Calculated properties

r2SCAN gives La2Mg in P-62m a volume of the conventional unit cell of 295.8 Å³, a number of atoms in the cell of 9 and a volume per atom of 32.87 Å³.
PBEsol gives CaAu₃ in I4/mmm a unit cell volume (8 atoms) of 153.4 Å³ and a volume per atom of 19.18 Å³.
PET-MAD-S 1.6 (machine-learned potential) predicts that BaAg₂Ga in R-3m has a unit cell volume (hexagonal axes) of 316.0 Å³ and a number of atoms in the cell of 12.
PBE predicts that CsAuZrN2 in P-4m2 has a unit cell volume of 113.1 Å³ and a number of formula units Z of 1.
PBE+D3(BJ) predicts that Cd₃Hg₂S₂Te₃ in Cm has a cell volume V of 622.8 Å³, a number of atoms in the cell of 20 and a volume per atom of 31.14 Å³.
r2SCAN predicts that CaZn₂PBr₃ in Pm has a cell volume (Z = 1) of 194.8 Å³.
r2SCAN predicts that Cr₂VSe₄ in C2/m has a cell volume of 274.4 Å³, a number of formula units Z of 2 and a volume per atom of 19.60 Å³.
revTPSS gives K₄Nb₂S₁₁ in Pca2₁ a volume of the conventional unit cell of 1836 Å³, a number of atoms in the cell of 68 and a volume per atom of 27.00 Å³.
PET-OMAD-S (machine-learned potential) predicts that Ba₂AuCu in Amm2 has a conventional cell volume (8 atoms) of 248.0 Å³.
PBE+U predicts that K2NiVF8 in P2/c has a unit cell volume of 362.4 Å³ and a number of atoms in the cell of 24.
r²SCAN+rVV10 predicts that BiIrSe₂S in Pnma has a unit cell volume of 447.4 Å³ and a number of atoms in the cell of 20.
optB88-vdW predicts that orthorhombic osmium diboride has a volume of the unit cell (Z = 2) of 55.92 Å³ and a volume per atom of 9.320 Å³.
r2SCAN predicts that GeSi₃C₃Sn in Cm has a volume of the unit cell (16 atoms) of 224.7 Å³ and a volume per atom of 14.05 Å³.
vdW-DF-cx gives Ac₂BiI₂ in P-3m1 a conventional cell volume (Z = 1) of 213.4 Å³.
rev-vdW-DF2 predicts that In2Al2N3Sb in P3m1 has a unit-cell volume (Z = 1) of 133.5 Å³ and a volume per atom of 16.68 Å³.
r2SCAN predicts that VW₄Si₃ in I4/mcm has a cell volume (Z = 4) of 445.0 Å³.